Simulation summary

formula	space group	functional	modulus of rigidity [GPa]	elastic modulus [GPa]	Poisson's ratio ν	density [g/cm3]	bulk modulus of elasticity [GPa]	A^U
Sc5Ge2Sb2	Cmce, No. 64	r²SCAN	45.4	114	0.25	5.15	76.9	0.36